First-principles data

crystal & symmetry & theory & result \\
\hline
orthorhombic Ga₃SiCN₃ & Pmn2₁ & r2SCAN & cell volume V (16 atoms) 177.0 Å³ \\
monoclinic InGa₂AlSbAs₃ & Cm & r2SCAN & cell volume V 410.3 Å³; number of formula units Z 2 \\
cubic Ti₅Re₂₄ & I4̄3m & r2SCAN & cell volume V 883.3 Å³; number of atoms in the cell 58 \\
rhombohedral Co₃Ga₂In₂ & R3̄m & PBEsol & cell volume V (hexagonal axes) 307.1 Å³; number of atoms in the cell 21 \\
orthorhombic FrNaLiP & Pmn2₁ & r2SCAN & cell volume V 235.5 Å³; number of formula units Z 2 \\
cubic Pb₂ScNbO₆ & Fm3̄m & PET-OMat-S (machine-learned potential) & cell volume V 555.6 Å³; number of atoms in the cell 40 \\
L10 NiFe & P4/mmm & r2SCAN & cell volume V (Z = 1) 22.29 Å³; volume per atom 11.14 Å³ \\
tetragonal GaGe₂Bi & I4̄2d & r2SCAN+rVV10 & cell volume V (Z = 4) 433.6 Å³; volume per atom 27.10 Å³ \\
orthorhombic NiSi & Pmmn & r2SCAN+rVV10 & cell volume V 44.92 Å³; number of atoms in the cell 4 \\
trigonal SnGe₇ & P3m1 & MACE-MPA-0 (machine-learned potential) & cell volume V 199.0 Å³; number of formula units Z 1 \\
Ba6MgZnO8 & R32 & HSE06 & cell volume V (hexagonal axes) 897.1 Å³; number of atoms in the cell 48; volume per atom 18.69 Å³ \\
hexagonal Er & P6₃/mmc & MACE-MPA-0 (machine-learned potential) & cell volume V 61.10 Å³; number of atoms in the cell 2 \\
tetragonal Ta₂Si & I4/mcm & HSE06 & cell volume V 192.0 Å³; number of atoms in the cell 12 \\
RbKSb2S4 & C2 & HSE06 & cell volume V (16 atoms) 516.4 Å³ \\
orthorhombic V₄AuSiB₂ & Amm2 & HSE06 & cell volume V 192.7 Å³; number of atoms in the cell 16 \\
rhombohedral WNbC₂ & R3m & PET-OMat-S (machine-learned potential) & cell volume V (hexagonal axes, 12 atoms) 133.3 Å³ \\